Simulation summary

trigonal RbNaBiF₆ (#163) | r²SCAN shifted to the HSE06 gap | index of refraction at 589 nm for light polarized perpendicular to the c-axis: 1.51 | refractive index n in the crystallographic c direction at λ = 589 nm: 1.49
Sc3MoO7 (C2221) | r²SCAN+U shifted to the HSE06 gap | refractive index na at 589 nm: 2.42 | n (E ∥ b, λ = 589 nm): 2.38 | refractive index n in the crystallographic c direction at λ = 589 nm: 2.23